DFT results

At the r2SCAN-L level, NiCu₂In₄ (R3̄m) shows a unit cell volume (hexagonal axes) of 412.7 Å³ and a number of formula units Z of 3.
According to WC, Y₂Ru₂Zn (Immm) has a unit cell volume of 194.2 Å³, a number of formula units Z of 2 and a volume per atom of 19.42 Å³.
At the PBEsol level, Cu3SbTe2Se2 (C2) shows a unit cell volume (Z = 2) of 393.5 Å³.
According to optB86b-vdW, manganese metasilicate (MnSiO₃) (P2₁/c) has a unit cell volume of 464.4 Å³ and a number of formula units Z of 8.
According to PET-OMat-S+D3(BJ) (machine-learned potential), In₂Al₂BAs₅ (Cm) has a unit cell volume (Z = 2) of 453.0 Å³.
At the PBE level, CdMnO3 (R-3) shows a unit cell volume (hexagonal axes, Z = 6) of 347.1 Å³.
At the PET-OMat-S (machine-learned potential) level, CoNiAl₃ (R3m) shows a unit cell volume (hexagonal axes) of 204.2 Å³ and a number of formula units Z of 3.
At the rev-vdW-DF2 level, carbon disulphide (CS₂) (Pbcn) shows a unit cell volume of 312.5 Å³, a number of atoms in the cell of 12 and a volume per atom of 26.04 Å³.
According to PBEsol, Ti₃Pb (P6₃/mmc) has a unit cell volume of 143.1 Å³, a number of atoms in the cell of 8 and a volume per atom of 17.89 Å³.
According to MACE-MPA-0 (machine-learned potential), CaPtAs (P6̄m2) has a unit cell volume (Z = 1) of 64.15 Å³ and a volume per atom of 21.38 Å³.
According to PBEsol, CaTi₂O₄ (Cmcm) has a unit cell volume of 293.8 Å³, a number of atoms in the cell of 28 and a volume per atom of 10.49 Å³.
At the r2SCAN+rVV10 level, CsPt₃Ga₄ (P4/mmm) shows a unit cell volume of 177.4 Å³ and a number of formula units Z of 1.
According to CHGNet 0.3.0 (machine-learned potential), BaMgVO₄ (I4mm) has a unit cell volume (Z = 2) of 206.3 Å³.
According to r2SCAN+rVV10, CsAgZrSe₃ (Cmcm) has a unit cell volume of 664.1 Å³ and a number of atoms in the cell of 24.
According to r2SCAN, BiIr₂O₆ (P3̄1m) has a unit cell volume of 115.6 Å³ and a number of formula units Z of 1.
According to r2SCAN+U, Ba2Ti3Nb4O18 (P21/c) has a unit cell volume (Z = 2) of 689.0 Å³.